Calculated properties

Ta5Mo3 (R32, no. 155); GGA-PBEsol; unit cell volume (hexagonal axes) 410.1 Å³; number of atoms in the cell 24; volume per atom 17.09 Å³
Al2Y (I4/mmm, no. 139); r²SCAN; unit cell volume (6 atoms) 125.7 Å³; volume per atom 20.94 Å³
SrIn2Ge2O8 (P-3); GGA-PBEsol; unit cell volume (Z = 1) 220.0 Å³
PdCu2Ga (P4/mmm); LDA; unit cell volume (Z = 1) 49.84 Å³
LiBiO3 (R-3c, no. 167); PBE+rVV10L; unit-cell volume (hexagonal axes) 371.3 Å³; number of formula units Z 6; volume per atom 12.38 Å³
fluorite-type CoSi2 (Fm-3m); RPBE; unit cell volume (Z = 4) 156.6 Å³; volume per atom 13.05 Å³
CsKO (F-43m, no. 216); GGA-PBE; volume of the conventional unit cell 327.6 Å³; number of formula units Z 4
TeO3 (R-3c); PET-OMat-S (machine-learned potential); unit-cell volume (hexagonal axes, 24 atoms) 291.7 Å³
Ba3FeWN5 (Pnnm, no. 58); r²SCAN; conventional cell volume 814.8 Å³; number of atoms in the cell 40
Ba2ScBiZr2O9 (Cmmm, no. 65); MACE-MPA-0 (machine-learned potential); volume of the unit cell 445.6 Å³; number of formula units Z 2
Ti2N2O (Cmc21); SevenNet-0 (machine-learned potential); volume of the conventional unit cell (Z = 4) 329.8 Å³; volume per atom 16.49 Å³
Cs2Cd2SnTe4 (C2/m, no. 12); r2SCAN+SOC; unit cell volume (18 atoms) 700.7 Å³
SnC2O6 (C2, no. 5); MACE-MPA-0 (machine-learned potential); unit cell volume (Z = 2) 192.0 Å³
Zr8CuNiGa2 (P422, no. 89); r2SCAN+rVV10; cell volume V 232.6 Å³; number of atoms in the cell 12; volume per atom 19.38 Å³
SrBi4Te4 (P-3m1, no. 164); r2SCAN+rVV10; unit cell volume 319.2 Å³; number of atoms in the cell 9
MnCo4Te6 (R-3, no. 148); GGA-PBEsol (remark: not the ground state); unit-cell volume (hexagonal axes) 612.7 Å³; number of formula units Z 3
BaSeS (Cc, no. 9); GGA-PBEsol; volume of the unit cell 364.2 Å³; number of formula units Z 4
TmNiGa4 (Cmcm, no. 63); r²SCAN; unit cell volume 394.1 Å³; number of formula units Z 4
MgZnSiO4 (Pnma); r²SCAN; unit cell volume (28 atoms) 291.5 Å³
Ir2CuPd (F222, no. 22); r²SCAN; unit cell volume 219.3 Å³; number of atoms in the cell 16; volume per atom 13.70 Å³
CsTl2NbTe4 (I-42m, no. 121); GGA-PBEsol; unit cell volume (Z = 2) 605.6 Å³; volume per atom 37.85 Å³
TiAu4 (I4/m, no. 87); EAM (force field); unit cell volume (10 atoms) 174.2 Å³; volume per atom 17.42 Å³
IrCo3Ni2 (Amm2, no. 38); r²SCAN; unit cell volume 136.8 Å³; number of atoms in the cell 12; volume per atom 11.40 Å³
HfAs2O7 (P-1); r²SCAN; volume of the unit cell 318.8 Å³; number of formula units Z 2
SbSiSe3 (P2_1/c, no. 14); HSE06+D3; unit cell volume 486.2 Å³; number of atoms in the cell 20
CsPdCl3 (C2/m); LDA; cell volume V 575.1 Å³; number of atoms in the cell 20
CdSi2Te (P222_1, no. 17); r²SCAN; unit cell volume 215.2 Å³; number of formula units Z 2
Cu3Bi (R-3m, no. 166); r²SCAN; unit-cell volume (hexagonal axes, 36 atoms) 566.7 Å³
B1 AlSb; revPBE+D3(BJ); volume of the conventional unit cell (8 atoms) 179.3 Å³
Se (P3_121, no. 152); PET-MAD-S 1.6+D3(BJ) (machine-learned potential) (remark: doubtful: it relaxed to a cell whose proportions differ from the given one's by over 8%); conventional cell volume 82.77 Å³; number of atoms in the cell 3
RbLiSnBr6 (P312, no. 149); GGA-PBEsol; unit cell volume (9 atoms) 312.8 Å³
LiAlO2 (C2/m, no. 12); r²SCAN; cell volume V 310.4 Å³; number of formula units Z 10